DFT results

formula & space group & case & method & remark & result \\
\hline
Fe$_2$AuC & C2/m & - & r²SCAN & - & near-Fermi-level density of states (DOS, window half-width ≈ 0.4 eV) 0.568 states/eV per atom; spin polarisation of the electronic states near the Fermi level -61.24 %; highest spin magnetic moment among all atomic sites 1.913 μB \\
NbTaV & Imma & - & r2SCAN+D3(BJ)-ATM & - & near-Fermi-level density of states (DOS, window half-width ≈ 0.4 eV) 1.157 states/eV per atom; NbV$_2$–NbTa$_2$ mixing energy (Fd$\bar{3}$m endmembers as reference) 7.969 meV atom⁻¹ \\
D022 titanium trialuminide & I4/mmm & - & HSE & - & near-Fermi-level density of states (DOS, window half-width ≈ 0.4 eV) 0.340 states/eV per atom \\
PdCo$_2$PtGe$_2$ & Amm2 & under 3 GPa pressure & GGA-PBEsol & - & near-Fermi-level density of states (DOS, window half-width ≈ 0.4 eV) 0.755 states/eV per atom; highest spin magnetic moment among all atomic sites 1.192 μB \\
Fe$_3$Co$_4$Ni$_5$ & Pmm2 & (001)-plane biaxial strain: +1.5% & GGA-PBEsol & - & near-Fermi-level density of states (DOS, window half-width ≈ 0.4 eV) 0.929 states/eV per atom; spin polarisation of the electronic states near the Fermi level -42.13 %; highest spin magnetic moment among all atomic sites 2.696 μB; strain energy per atom 3.896 meV atom⁻¹; mean in-plane normal stress in the tension-positive convention 3.853 GPa \\
Zr4CuP & P4/mcc & - & HSE & - & near-Fermi-level density of states (DOS, window half-width ≈ 0.4 eV) 0.691 states/eV per atom \\
In$_4$S$_3$Se$_2$Te & Cm & As incorporated on the Se sublattice (site 1 of 2), 1 in every 6 substituted & HSE06+D3(BJ) & - & near-Fermi-level density of states (DOS, window half-width ≈ 0.4 eV) 0.217 states/eV per atom \\
TaCu3 & Pmmn & - & DFT-LDA & - & near-Fermi-level density of states (DOS, window half-width ≈ 0.4 eV) 0.351 states/eV per atom \\
Ge3Si11C2 & P1 & - & MS-PBEl & - & near-Fermi-level density of states (DOS, window half-width ≈ 0.4 eV) 0.078 states/eV per atom \\
L10 VIr & - & As incorporated on the Ir sublattice, 1 in every 16 substituted & r2SCAN+SOC & - & near-Fermi-level density of states (DOS, window half-width ≈ 0.4 eV) 0.941 states/eV per atom \\
Ca$_2$PdZn$_3$Al$_4$ & P$\bar{4}$m2 & neutral missing Ca atom, 30-atom simulation cell & r²SCAN & doubtful & near-Fermi-level density of states (DOS, window half-width ≈ 0.4 eV) 0.461 states/eV per atom \\
VPdNi$_4$ & F$\bar{4}$3m & Au incorporated on the Pd sublattice, 1 in every 4 substituted & vdW-DF3-opt2 & - & near-Fermi-level density of states (DOS, window half-width ≈ 0.4 eV) 1.035 states/eV per atom \\
Hf2ZrRhAu2Al3 & Amm2 & - & rMS-RPBEl & - & near-Fermi-level density of states (DOS, window half-width ≈ 0.4 eV) 0.525 states/eV per atom \\
CaPt3B & Pm & neutral B interstitial, 30-atom cell & r2SCAN+SOC & - & near-Fermi-level density of states (DOS, window half-width ≈ 0.4 eV) 0.259 states/eV per atom \\
ScPdCu & Cmcm & - & GGA-PBEsol & - & near-Fermi-level density of states (DOS, window half-width ≈ 0.4 eV) 0.638 states/eV per atom \\
Co$_3$Ni$_2$Cu$_2$ & R3m & Al incorporated on the Co sublattice (next to 9 Co and 3 Ni), 16.7% Al doping & GGA-PBEsol & - & near-Fermi-level density of states (DOS, window half-width ≈ 0.4 eV) 0.982 states/eV per atom; spin polarisation of the electronic states near the Fermi level -47.19 %; total magnetic moment per cell 8.54 μB; highest spin magnetic moment among all atomic sites 1.696 μB \\